Compound & Symmetry & Theory & Width of the hyperbolic frequency range [eV] & Mean interband ε″ (800–2500 nm) \\
\hline
Ca₂IrCu₂ & C2/c, monoclinic & r2SCAN meta-GGA & 0.00 & 30 \\
Ba₃Mg₂Ag₄ & C2/m, monoclinic & r2SCAN meta-GGA & 0.00 & 35 \\
Pd₃CuAl₂ & P4/mmm, tetragonal & r2SCAN meta-GGA & 0.00 & 22 \\
Yb₄Ni₆Al₂₃ & C2/m, monoclinic & r2SCAN meta-GGA & 0.00 & 46 \\
Y₆Au₅Ga & Immm, orthorhombic & r2SCAN meta-GGA & 0.00 & 29 \\
Sc₂Pd₂Au & P4/mbm, tetragonal & r2SCAN meta-GGA & 0.00 & 32 \\
NiIr2Zn5 & I4/mmm & r2SCAN meta-GGA & 0.00 & 51 \\
Th₃Au₄ & R3̄, rhombohedral & r2SCAN meta-GGA & 0.00 & 54 \\
ScPdCu & Cmcm, orthorhombic & r2SCAN meta-GGA & 0.00 & 32 \\
Hf6NiSi2 & P-62m & r2SCAN meta-GGA & 0.00 & 31 \\
ScPt₃Zn₂ & P3̄m1, trigonal & r2SCAN meta-GGA & 0.00 & 29 \\
Mg₄Ag₃Zn & R3̄m, rhombohedral & r2SCAN meta-GGA & 0.00 & 22 \\
Sc4GaC2Sb & P-6m2 & r2SCAN meta-GGA & 0.38 & 20 \\
LaMg₆Cu₆ & Immm, orthorhombic & r2SCAN meta-GGA & 0.00 & 58 \\
Ni7In2GaAs2 & C2/m & r2SCAN meta-GGA & 0.00 & 59 \\
Ca₂Pt₄Al₃Sn & P4̄m2, tetragonal & r2SCAN meta-GGA & 0.00 & 41 \\
Ti4C2S & Cmcm & r2SCAN meta-GGA & 0.00 & 40 \\
Ti₅Nb₅As₆ & Amm2, orthorhombic & r2SCAN meta-GGA & 0.00 & 50 \\
Ca6AuBi5 & Cmmm & r2SCAN+rVV10 & 0.00 & 17 \\
NbCuAuZn & P4mm & r2SCAN meta-GGA & 0.00 & 36 \\
Ca8PdAu2 & C2/m & r2SCAN meta-GGA & 0.00 & 34 \\
La3PdO & Pnma & r2SCAN meta-GGA & 0.00 & 39 \\
Ba3Ga2 & C2/c & r2SCAN meta-GGA & 0.00 & 27 \\
Pt₂Te₃ & R3̄m, rhombohedral & r2SCAN+rVV10 & 0.00 & 52 \\